Q: What does HSE give for Zr_Al in a-AlMgO (atomic ratio Al:Mg:O = 28.6:14.3:57.1) (arithmetic mean over sites) (remark: this method missed its lab check; a learned potential made the glass; only 1 of 6 sites gave a value)?
A: The unrelaxed charge transition level from E_VBM, 0 → -1 in the 0 geometry is 5.00 eV and the energy separation from the vertical 0 → -1 level up to the conduction band edge is 0.14 eV.

Q: What does HSE give for interstitial Cu in amorphous GeO2 (mean over sites) (remark: this method missed its lab check; a learned potential made the glass)?
A: The unrelaxed charge transition level from E_VBM, -1 → 0 in the -1 geometry is 2.17 eV and the energy separation from the vertical -1 → 0 level up to the conduction band edge is 3.07 eV.

Q: What does HSE give for Hᵢ in a-SiO (atomic ratio Si:O = 33.3:66.7) (arithmetic mean over sites) (remark: this method missed its lab check; a learned potential made the glass; HSE06 spreads holes too much in silica; only 5 of 12 sites gave a value)?
A: The unrelaxed charge transition level from E_VBM, 0 → -1 in the 0 geometry is 7.30 eV and the energy separation from the vertical 0 → -1 level up to the conduction band edge is 0.18 eV.

Task: estimate the HSE result for Si_Hf in a-HfSiO (atomic ratio Hf:Si:O = 16.7:16.7:66.7) (arithmetic mean over sites) (remark: this method missed its lab check; a learned potential made the glass; only 2 of 6 sites gave a value).
Answer: unrelaxed charge transition level from E_VBM, +1 → 0 in the +1 geometry 2.80 eV, energy separation from the vertical +1 → 0 level up to the conduction band edge 3.14 eV, unrelaxed charge transition level from E_VBM, -1 → 0 in the -1 geometry 2.45 eV and energy separation from the vertical -1 → 0 level up to the conduction band edge 3.54 eV

Q: What does HSE give for Pb_Si in a-SiNO (atomic ratio Si:N:O = 40:40:20) (arithmetic mean over sites) (remark: this method missed its lab check in oxides; a learned potential made the glass; only 2 of 6 sites gave a value)?
A: The unrelaxed charge transition level from E_VBM, +1 → 0 in the +1 geometry is 1.77 eV and the energy separation from the vertical +1 → 0 level up to the conduction band edge is 3.11 eV.

Q: What does HSE give for W_Ga in a-InGaZnO (atomic ratio In:Ga:Zn:O = 14.3:14.3:14.3:57.1) (arithmetic mean over sites) (remark: this method missed its lab check; a learned potential made the glass; only 1 of 6 sites gave a value)?
A: The unrelaxed charge transition level from E_VBM, 0 → +1 in the 0 geometry is 2.28 eV, the energy separation from the vertical 0 → +1 level up to the conduction band edge is 0.51 eV, the unrelaxed charge transition level from E_VBM, -1 → 0 in the -1 geometry is 2.79 eV and the energy separation from the vertical -1 → 0 level up to the conduction band edge is 0.00 eV.

Task: estimate the HSE result for Br_O in a-AlO (atomic ratio Al:O = 40:60) (arithmetic mean over sites) (remark: this method missed its lab check; a learned potential made the glass; only 2 of 6 sites gave a value).
Answer: unrelaxed charge transition level from E_VBM, 0 → +1 in the 0 geometry 1.86 eV and energy separation from the vertical 0 → +1 level up to the conduction band edge 3.54 eV